{"formula": "U3CaK4S12", "sg": "Im-3m, no. 229", "xc": "r2SCAN+rVV10", "energy above the ground-state hull [meV atom⁻¹]": 94, "cohesive energy [eV atom⁻¹]": 4.54, "density ρ [g cm⁻³]": 3.92, "formation enthalpy with spin-orbit coupling [eV atom⁻¹]": -1.523}
{"formula": "C9H6Br3F6N3O4S2", "sg": "P-1, no. 2", "xc": "r2SCAN+rVV10", "energy above the ground-state hull [meV atom⁻¹]": 360, "cohesive energy [eV atom⁻¹]": 4.32, "density ρ [g cm⁻³]": 2.41}
{"formula": "PtSe2Br6", "sg": "P-1, no. 2", "xc": "r2SCAN+rVV10", "energy above the ground-state hull [meV atom⁻¹]": 60, "cohesive energy [eV atom⁻¹]": 2.49, "density ρ [g cm⁻³]": 5.11, "formation enthalpy with spin-orbit coupling [eV atom⁻¹]": -0.208}
{"formula": "V4Sr4O11", "sg": "Pm, no. 6", "xc": "r2SCAN+U", "energy above the ground-state hull [meV atom⁻¹]": 31, "density ρ [g cm⁻³]": 5.13}
{"formula": "Pu3PaNa3Se8", "sg": "R-3m, no. 166", "xc": "r2SCAN+rVV10", "energy above the ground-state hull [meV atom⁻¹]": 18, "cohesive energy [eV atom⁻¹]": 4.59, "density ρ [g cm⁻³]": 6.57, "formation enthalpy with spin-orbit coupling [eV atom⁻¹]": -1.712}
{"formula": "Rb2Ag2US4", "sg": "C2/m", "xc": "r2SCAN+rVV10", "energy above the ground-state hull [meV atom⁻¹]": 0.0, "cohesive energy [eV atom⁻¹]": 4.16, "density ρ [g cm⁻³]": 5.51, "formation enthalpy with spin-orbit coupling [eV atom⁻¹]": -1.227}
{"formula": "C40H24N6O8Zn2", "sg": "P-1, no. 2", "xc": "r2SCAN+rVV10", "energy above the ground-state hull [meV atom⁻¹]": 209, "cohesive energy [eV atom⁻¹]": 5.44, "density ρ [g cm⁻³]": 1.82}
{"formula": "NbLaCa2O6", "sg": "P21/c, no. 14", "xc": "r²SCAN", "energy above the ground-state hull [meV atom⁻¹]": 68, "cohesive energy [eV atom⁻¹]": 6.46, "density ρ [g cm⁻³]": 4.86}